Calculations on CB electrons in cadmium diphosphate [P-1, #2] with r2SCAN + spin-orbit coupling yield a Seebeck coefficient at 900 K (doping 1e+18 per cm³) of -530 μV/K, a Seebeck coefficient at 900 K (doping 1e+19 per cm³) of -334 μV/K and a Seebeck coefficient at 900 K (doping 1e+20 per cm³) of -152 μV/K.
Calculations on monoclinic alumina(100) on top of tetragonal titanium aluminide (001) with r2SCAN+rVV10 (remark: this method missed its lab check) yield a static permittivity of the film along the normal of 8.10.
Calculations on TiSbTe₄ [C2/m, #12] with r2SCAN+rVV10 yield an interband ε2 (3 eV) of 17 and an interband ε2 (5 eV) of 5.4.
Calculations on Pd5Ga2Sn [I4/mcm] with r2SCAN meta-GGA yield a permittivity at 633 nm (ε1) of 0.98 and a permittivity at 633 nm (ε2) of 23.
Calculations on CB electrons in zinc monosulfide [P6₃mc, #186] with r2SCAN + spin-orbit coupling yield a Seebeck coefficient at 300 K (doping 1e+18 per cm³) of -299 μV/K, a Seebeck coefficient at 300 K (doping 1e+19 per cm³) of -122 μV/K and a Seebeck coefficient at 300 K (doping 1e+20 per cm³) of -28 μV/K.
With BLYP, we obtain for SnGe7Pb4 [P3m1] a formation energy of 0.18 eV/atom.
Calculations on Zr-Si-Y-O glass (cation ratio Zr:Si:Y = 43:29:28) with r2SCAN+rVV10 (remark: a learned potential made the glass) yield a density of 4.53 g/cm³.
Calculations on Ba₃CaSb₂O₉ [P-3m1, #164] with r2SCAN meta-GGA yield a formation energy of -2.58 eV/atom.
With r2SCAN+rVV10, we obtain for Fr2PuSe3 [C2/m] a mean Bader charge (Fr) of 0.78 e, a mean Bader charge (Pu) of 1.85 e and a mean Bader charge (Se) of -1.13 e.
Calculations on LiBSe₂ [I-42d, #122] with an optimally tuned hybrid (PBE-based) yield a tuned share of exact exchange at short range of 34.4 % and a spread of the Wannier function that it's tuned on of 2.16 Å².
Calculations on CuInSSe [I212121] with SevenNet-0 (machine-learned potential) yield a lowest optical phonon at the zone centre (negative if imaginary) of 51.07 cm⁻¹.
Calculations on MgCdTe₂ [P3m1, #156] (temp. 300 K) with r2SCAN+rVV10 yield a median free path (heat carriers) of 89 nm, a median speed (heat carriers) of 1.5 km/s and a median lifetime (heat carriers) of 50 ps.
With r2SCAN meta-GGA, we obtain for Sc5Pd2Bi [I4/mcm] a colour CIELAB (L*) of 70, a colour CIELAB (a*) of 8, a colour CIELAB (b*) of 1 and a colour CIELAB (C*) of 8.
With r2SCAN+U+rVV10, we obtain for Mg7Sb10O18Br8 [P-1] an exfoliation energy of 17.8 meV/Å².
With r2SCAN meta-GGA, we obtain for Sr2GaGe [Amm2] an elastic constant (C11) of 87.6 GPa, an elastic constant (C12) of 19.9 GPa, an elastic constant (C13) of 18.4 GPa, an elastic constant (C22) of 75.3 GPa, an elastic constant (C23) of 20.4 GPa and an elastic constant (C33) of 66.3 GPa.
With RPA@r2SCAN, we obtain for IrSi₂ [Pnnm, #58] a formation energy of -0.35 eV/atom.
With HSE06 hybrid DFT, we obtain for MgIrCuGa [F-43m] a lowest optical phonon at the zone centre (negative if imaginary) of 109.5 cm⁻¹.
Calculations on Ti₃SbN [Cmcm, #63] with r2SCAN meta-GGA yield a states at Fermi level with spin-orbit coupling of 0.76 per eV per atom.
Calculations on Ir2SnGe [Pmmn] with r2SCAN meta-GGA yield a width of hyperbolic range of 0.00 eV and a mean interband ε2 from 800 to 2500 nm of 19.
Calculations on Sc₂YAlN₄ [P3m1, #156] with LDA+SOC yield a formation energy of -1.79 eV/atom.
With DFT (PBEsol), we obtain for a nickel atom occupying a cobalt lattice site (site 4 of 5) in IrCo₉ [P-6m2, #187] (2.78% Ni doping) a lattice constant a of 2.518 Å, a lattice constant c of 19.91 Å, a mean distance from the doped site to its 12 nearest neighbours of 2.479 Å and a change in volume per atom of 0.035 %.
With r2SCAN meta-GGA, we obtain for KCuZnS₂ [Cmme, #67] a mean Bader basin volume (K) of 22.1 Å³, a mean Bader basin volume (Cu) of 16.9 Å³, a mean Bader basin volume (Zn) of 12.5 Å³ and a mean Bader basin volume (S) of 29.4 Å³.
Calculations on SrScIn [P4/nmm] with r2SCAN meta-GGA yield a resistivity times mean free path along worst axis of 522 ×10⁻¹⁶ Ω m².
With r2SCAN meta-GGA, we obtain for RuRhSi2 [Cm] a resistivity times mean free path along worst axis of 31.4 ×10⁻¹⁶ Ω m².